First-principles data

With DFT (r2SCAN), we obtain for Sc2YS (R3m) an intraband plasma frequency of 1.86 eV, a root-mean-square Fermi velocity of 2.76 ×10⁵ m/s, a λ × ρ0 of 40.7 ×10⁻¹⁶ Ω m², a ħω_p,min of 1.61 eV, a maximum plasma frequency of 1.97 eV and a product of resistivity and electron mean free path along the most favourable axis of 35.9 ×10⁻¹⁶ Ω m².
Calculations on La2In3Ge3 (Pmmm) with DFT (r2SCAN) yield an intraband plasma frequency of 5.99 eV, a root-mean-square Fermi velocity of 8.30 ×10⁵ m/s, a λ × ρ0 of 12.2 ×10⁻¹⁶ Ω m², a ħω_p,min of 5.93 eV, a maximum plasma frequency of 6.11 eV and a product of resistivity and electron mean free path along the most favourable axis of 11.6 ×10⁻¹⁶ Ω m².
Calculations on Cr2Ce2Si2C (C2/m) with DFT (r2SCAN) yield an intraband plasma frequency of 1.24 eV, a root-mean-square Fermi velocity of 1.13 ×10⁵ m/s, a λ × ρ0 of 39.9 ×10⁻¹⁶ Ω m², a ħω_p,min of 0.94 eV, a maximum plasma frequency of 1.51 eV and a product of resistivity and electron mean free path along the most favourable axis of 27.9 ×10⁻¹⁶ Ω m².
With DFT (r2SCAN), we obtain for Mn2ScGe2 (I4/mmm) an intraband plasma frequency of 2.41 eV, a root-mean-square Fermi velocity of 2.32 ×10⁵ m/s, a λ × ρ0 of 21.3 ×10⁻¹⁶ Ω m², a ħω_p,min of 2.06 eV, a maximum plasma frequency of 2.57 eV and a product of resistivity and electron mean free path along the most favourable axis of 19.3 ×10⁻¹⁶ Ω m².
Calculations on Sr2Al3Si4 (Cmce) with DFT (r2SCAN) yield an intraband plasma frequency of 3.46 eV, a root-mean-square Fermi velocity of 5.37 ×10⁵ m/s, a λ × ρ0 of 24.8 ×10⁻¹⁶ Ω m², a ħω_p,min of 2.01 eV, a maximum plasma frequency of 4.43 eV and a product of resistivity and electron mean free path along the most favourable axis of 17.0 ×10⁻¹⁶ Ω m².
With r2SCAN+rVV10, we obtain for V2NiSe4S2 (C2/m) an intraband plasma frequency of 2.10 eV, a root-mean-square Fermi velocity of 3.59 ×10⁵ m/s, a λ × ρ0 of 43.7 ×10⁻¹⁶ Ω m², a ħω_p,min of 0.62 eV, a maximum plasma frequency of 3.35 eV and a product of resistivity and electron mean free path along the most favourable axis of 19.1 ×10⁻¹⁶ Ω m².
Calculations on Pd8LaCaB2 (P6/mmm) with DFT (r2SCAN) yield an intraband plasma frequency of 4.08 eV, a root-mean-square Fermi velocity of 5.69 ×10⁵ m/s, a λ × ρ0 of 17.8 ×10⁻¹⁶ Ω m², a ħω_p,min of 3.57 eV, a maximum plasma frequency of 4.93 eV and a product of resistivity and electron mean free path along the most favourable axis of 13.0 ×10⁻¹⁶ Ω m².
Calculations on Ca6As2PS (P21/c) with r2SCAN+rVV10 yield an intraband plasma frequency of 0.75 eV, a root-mean-square Fermi velocity of 2.03 ×10⁵ m/s, a λ × ρ0 of 201 ×10⁻¹⁶ Ω m², a ħω_p,min of 0.50 eV, a maximum plasma frequency of 1.08 eV and a product of resistivity and electron mean free path along the most favourable axis of 109 ×10⁻¹⁶ Ω m².